Computed values

With r2SCAN+rVV10, we obtain for Cs4PdP2Se8 [P21/c] an effective mass of electrons of 4.50 mₑ. Calculations on CoPS [Pca21] with PBEsol yield an effective mass of electrons of 2.43 mₑ. Calculations on CdZn3GeO6 [R3m] with r2SCAN (remark: doubtful: the gap is so narrow that the bands may be inverted) yield an effective mass of electrons of 0.11 mₑ. With r2SCAN, we obtain for NaLiZn3O4 [Cm] an effective mass of electrons of 0.31 mₑ. Calculations on YSeCl [Pmmn] with r2SCAN+rVV10 yield an effective mass of electrons of 1.20 mₑ. Calculations on HgNpSnBr6 [P312] with r2SCAN+rVV10 yield an effective mass of electrons of 19.00 mₑ. Calculations on Cs3LaDy2Se6 [C2/m] with r2SCAN+rVV10 yield an effective mass of electrons of 0.51 mₑ. With r2SCAN, we obtain for strontium molybdate [C2/m] an effective mass of electrons of 2.20 mₑ. Calculations on potassium hexaiodorhenate [P21/c] with r2SCAN+rVV10 yield an effective mass of electrons of 1.60 mₑ. Calculations on SrPdH6 [R-3m] with PBEsol yield an effective mass of electrons of 0.33 mₑ. Calculations on ZnSbS3 [C2/m] with TASK yield an effective mass of electrons of 0.73 mₑ. With HSE06, we obtain for NaGaTe2 [Cccm] an effective mass of electrons of 0.42 mₑ.